Simulation summary

Crystal; Symmetry; Theory; Result
Sc2Zn2O5; No. 160; DFT (r2SCAN); "dNN(Sc–O) 1.93 Å; dNN(Zn–O) 1.95 Å"
melilite-type Be2LiNa2F7; -; DFT (r2SCAN); "dNN(Be–F) 1.51 Å; dNN(Li–F) 1.82 Å; dNN(Na–F) 2.34 Å"